orthorhombic MnNi$_{3}$ in #59 by r²SCAN → distance to the convex hull 72 meV atom⁻¹, cohesive energy E$_{c}$ 4.43 eV/atom, total DOS at the Fermi energy 0.74 per eV per atom, γ$_{band}$ 6.96 mJ/(mol K²), D$_{calc}$ 8.52 g/cm^3
hexagonal CeIrGeH in #187 by r²SCAN → distance to the convex hull 16 meV atom⁻¹, cohesive energy E$_{c}$ 5.12 eV/atom, total DOS at the Fermi energy 0.72 per eV per atom, γ$_{band}$ 6.84 mJ/(mol K²), D$_{calc}$ 10.78 g/cm^3, DFT+SOC formation energy -0.798 eV/atom
Pd2SbO6 in P42/mnm by r²SCAN → distance to the convex hull 0.0 meV atom⁻¹, cohesive energy E$_{c}$ 3.95 eV/atom, total DOS at the Fermi energy 0.20 per eV per atom, γ$_{band}$ 4.32 mJ/(mol K²), D$_{calc}$ 7.07 g/cm^3, DFT+SOC formation energy -0.866 eV/atom
tetragonal RhPd$_{15}$Cu$_{4}$ in #123 by r²SCAN → distance to the convex hull 17 meV atom⁻¹, cohesive energy E$_{c}$ 4.16 eV/atom, total DOS at the Fermi energy 1.06 per eV per atom, γ$_{band}$ 50.0 mJ/(mol K²), D$_{calc}$ 11.37 g/cm^3